r²SCAN run on hexagonal diplatinum silicide (Pt2Si) (P-62m), under +2.25% shear between [1-100] and [0001] finished: average DOS within approximately ±0.2 eV of the Fermi level = 0.199 states/eV per atom, E(ε) − E(0) = 2.197 meV/atom, shearing stress (τ) = 2.136 GPa
r²SCAN run on hexagonal Ga3FeSc3Ge2 (P-62m) finished: average DOS within approximately ±0.2 eV of the Fermi level = 0.241 states/eV per atom
AM05 run on tetragonal AuPd5Mg4 (P4/mmm) finished: average DOS within approximately ±0.2 eV of the Fermi level = 0.290 states/eV per atom
HSE06 run on orthorhombic Cu3Ag3Co2 (Amm2), under +1.5% shear between [010] and [001] finished: average DOS within approximately ±0.2 eV of the Fermi level = 0.202 states/eV per atom, near-EF spin polarization = 4.33 %, largest on-site spin moment = 2.244 μB
PBEsol run on NiScMg, film, in (001) orientation,, thickness: approx. 8 Å, indexing: ordered cell, substitution: Zn for outermost Mg finished: average DOS within approximately ±0.2 eV of the Fermi level = 0.879 states/eV per atom
optB86b-vdW run on tetragonal RhU2C2 (001) surface (I4/mmm), 6.2-Å-thick slab finished: average DOS within approximately ±0.2 eV of the Fermi level = 1.827 states/eV per atom, near-EF spin polarization = 68.08 %, largest on-site spin moment = 1.183 μB
HSE06 run on Zr4CoPd (P4/mcc), (101) surface, 8.3 Å film finished: average DOS within approximately ±0.2 eV of the Fermi level = 0.709 states/eV per atom
r2SCAN+SOC run on tetragonal PtPdB2 (I-4m2), P = 4.5 GPa finished: average DOS within approximately ±0.2 eV of the Fermi level = 0.154 states/eV per atom, average vF = 5.914 10⁵ m/s
LAK run on tetragonal Ni2PtPdW2 (P4mm) finished: average DOS within approximately ±0.2 eV of the Fermi level = 0.774 states/eV per atom
WC run on CrB-type vanadium monoboride (Cmcm), ε_[010] = -2.4%, uniaxial finished: average DOS within approximately ±0.2 eV of the Fermi level = 0.291 states/eV per atom, average vF = 3.905 10⁵ m/s, E(ε) − E(0) = 10.81 meV/atom, σ (uniaxial, tension positive) = -16.71 GPa
rev-vdW-DF2 run on hexagonal LiCeGe (P63/mmc) finished: average DOS within approximately ±0.2 eV of the Fermi level = 2.283 states/eV per atom, near-EF spin polarization = 84.04 %, largest on-site spin moment = 0.724 μB
HSE06 run on rhombohedral AuCuBa2 (R3m) finished: average DOS within approximately ±0.2 eV of the Fermi level = 0.528 states/eV per atom, average vF = 4.292 10⁵ m/s